Cu2YGd3O8 (space group Amm2, #38) was studied in r²SCAN (remark: doubtful: the cell and its end members may not have kept one structure), where its energy of mixing from Gd2CuO4 and Y2CuO4 in the I4/mmm structure equals -5.246 meV/atom.